{"formula": "Al5Mn3", "sg": "I4/mmm, No. 139", "xc": "DFT-PBEsol", "electrical resistivity along the a axis at 300 K [μΩ cm]": 28, "c-axis resistivity at 300 K [μΩ cm]": 16}
{"formula": "AlNbIr2", "sg": "P4/mmm, No. 123", "xc": "DFT-r2SCAN", "electrical resistivity along the a axis at 300 K [μΩ cm]": 9.1, "c-axis resistivity at 300 K [μΩ cm]": 8.2}
{"formula": "Sn3Zr5N", "sg": "P63/mcm, No. 193", "xc": "DFT-r2SCAN", "electrical resistivity along the a axis at 300 K [μΩ cm]": 110, "c-axis resistivity at 300 K [μΩ cm]": 52}
{"formula": "Hf2S", "sg": "P63/mmc", "xc": "DFT-r2SCAN", "electrical resistivity along the a axis at 300 K [μΩ cm]": 45, "c-axis resistivity at 300 K [μΩ cm]": 42}
{"formula": "Fe2MnAl", "sg": "I4mm", "xc": "DFT-PBEsol", "electrical resistivity along the a axis at 300 K [μΩ cm]": 160, "c-axis resistivity at 300 K [μΩ cm]": 290}
{"formula": "Sc2GeAs", "sg": "Cmcm, No. 63", "xc": "DFT-r2SCAN", "electrical resistivity along the a axis at 300 K [μΩ cm]": 52, "b-axis resistivity at 300 K [μΩ cm]": 45, "c-axis resistivity at 300 K [μΩ cm]": 22}
{"formula": "CuPdLaGe2", "sg": "I-4m2, No. 119", "xc": "DFT-r2SCAN", "electrical resistivity along the a axis at 300 K [μΩ cm]": 21, "c-axis resistivity at 300 K [μΩ cm]": 11}
{"formula": "Ru7W", "sg": "P-6m2, No. 187", "xc": "DFT-r2SCAN", "electrical resistivity along the a axis at 300 K [μΩ cm]": 16, "c-axis resistivity at 300 K [μΩ cm]": 12}
{"formula": "TiSb2", "sg": "I4/mcm, No. 140", "xc": "DFT-r2SCAN", "electrical resistivity along the a axis at 300 K [μΩ cm]": 56, "c-axis resistivity at 300 K [μΩ cm]": 43}
{"formula": "Ta2C", "sg": "Pnnm, No. 58", "xc": "DFT-r2SCAN", "electrical resistivity along the a axis at 300 K [μΩ cm]": 21, "b-axis resistivity at 300 K [μΩ cm]": 20, "c-axis resistivity at 300 K [μΩ cm]": 22, "expt.": "Ta2C (hexagonal L'3 type, P63/mmc): resistivity 80 μΩ cm; Ta2C (hexagonal): resistivity 80 μΩ cm"}
{"formula": "Zn2Sc", "sg": "P63/mmc, No. 194", "xc": "DFT-r2SCAN", "electrical resistivity along the a axis at 300 K [μΩ cm]": 42, "c-axis resistivity at 300 K [μΩ cm]": 70}
{"formula": "Y2FeRu3", "sg": "R-3m", "xc": "DFT-PBEsol", "electrical resistivity along the a axis at 300 K [μΩ cm]": 40, "c-axis resistivity at 300 K [μΩ cm]": 60}